- MgScCrS4 in Imma: time-dependent r2SCAN main EELS peak energy (TDDFT) 20.0 eV
- antiperovskite Ca₃GeN: time-dependent r2SCAN main EELS peak energy (TDDFT) 13.5 eV
- CsNb4O5F in P4/mmm: time-dependent r2SCAN main EELS peak energy (TDDFT) 24.8 eV